Compound	Theory	Valence offset (film less substrate) [eV]	Conduction offset (film less substrate) [eV]
SrO(100)/CuGaS<sub>2</sub>(101) heterojunction, fit 2	r2SCAN+rVV10 with HSE06 band edges	-0.598	1.99